Simulation summary

Formula	Symmetry	Method	Result
BaNbO$_{2}$N	No. 26	r²SCAN	shear modulus 69 GPa; Young's modulus 169 GPa
CaMg$_{5}$Pd$_{6}$	No. 10	r²SCAN	nearest neighbours (Mg–Pd) 2.71 Å; nearest neighbours (Ca–Pd) 2.85 Å
Y4Rh12Si	Im-3m	r²SCAN	shear modulus 57.9 GPa; Young's modulus 157 GPa; Poisson ratio 0.35; density 9.73 g/cm³; hydrostatic bulk modulus 177 GPa; universal anisotropy index 0.10
Fm-3m NaBr(100) on Amm2 BaTiO3(100), fit 3	-	r²SCAN+rVV10	work of separation 0.389 J/m²; shortest distance across 2.52 Å; interface dipole 0.163 eV